Compound  Space group  Method  Shear modulus μ [GPa]  Modulus of elasticity in tension [GPa]  Poisson coefficient  Density ρ [g/cm³]  K [GPa]  Universal anisotropy index A^U
cubic Cu1 In1 Ni1 Y1  F4̄3m  DFT-r2SCAN  31.0  84.4  0.36  7.76  102  0.14
monoclinic Ca2 Cr1 O6 Sb1  P2₁/c  r²SCAN+U  99.4  251  0.26  5.06  176  0.06
hexagonal Ga1 La3 Se7 Zn1  P6₃  r²SCAN+rVV10  25.5  65.8  0.29  5.90  52.5  0.83
orthorhombic Mg1 Sc2 Zr5  Amm2  DFT-r2SCAN  34.8  90.4  0.30  5.05  75.1  0.04